Simulation summary

Compound; Functional; Spin moment of copper [Bohr magnetons]
YBCO (Ba2YCu3O7); rVV10; 0.00